Calculated properties

crystal, symmetry, system, theory, net spin moment [Bohr magnetons per atom]
CsLiMnCl6, P312, -, r²SCAN+U+rVV10, 0.33
Fe5Ge, P-3m1, "(11-20) surface plane, 8.0 Å thick film", vdW-DF-cx, 1.86
Ta2V11, R-3m, -, r2SCAN meta-GGA, 0.02
LiAlTe2 (lithium aluminum telluride), I-42d, -, r²SCAN+rVV10, 0.00
CaSe2Sn, Cmcm, -, optB86b-vdW, 0.00
AmCe4O9, Imm2, -, r²SCAN+U, 0.50
Hf5Sb3Zn, P63/mcm, -, r2SCAN meta-GGA, 0.00
CoRu, Pmma, -, BEEF-vdW, 0.48
Ba5Br5Rh, C2/m, -, r²SCAN+rVV10, 0.00
CrH8Mg2Pu, P-3m1, -, r2SCAN meta-GGA, 0.33
SiO2, P-1, -, r²SCAN+rVV10, 0.00
AlB4Fe10Mn4, P-4m2, -, r2SCAN meta-GGA, 1.81